Tl4OBrF (P21/m)
functional: r²SCAN+rVV10
formation energy: -1.04 eV atom⁻¹

iridarsenite (IrAs$_2$) (P2$_1$/c)
functional: r²SCAN, corrected for spin-orbit coupling
formation energy: -0.55 eV atom⁻¹

LiBaPuO$_3$ (P2$_1$/m)
functional: r2SCAN
formation energy: -2.84 eV atom⁻¹

ScCsSe2 (R-3m)
functional: PBEsol
formation energy: -1.61 eV atom⁻¹

ZnIr3RhB3 (Pmmm)
functional: r2SCAN
formation energy: -0.33 eV atom⁻¹

Ca3MgZn2N2As2 (Pm)
functional: LDA
remark: doubtful: it includes the strain energy of another functional's geometry
formation energy: -0.88 eV atom⁻¹

SrGd$_2$O$_4$ (Fd$\bar{3}$m)
functional: r2SCAN
formation energy: -3.48 eV atom⁻¹

VPt6Al (P4/mmm)
functional: r2SCAN
formation energy: -0.64 eV atom⁻¹

KAg$_3$TiSe$_4$ (P$\bar{4}$3m)
functional: PBEsol+SOC
formation energy: -0.65 eV atom⁻¹

ZnHfF$_6$ (Fm$\bar{3}$m)
functional: r2SCAN
formation energy: -3.50 eV atom⁻¹

NaBiSn$_3$(PO$_4$)$_6$ (R3)
functional: r²SCAN+rVV10
formation energy: -2.17 eV atom⁻¹

Mg$_2$PdSi$_2$ (P4/mbm)
functional: PET-OMAD-S (machine-learned potential)
formation energy: -0.42 eV atom⁻¹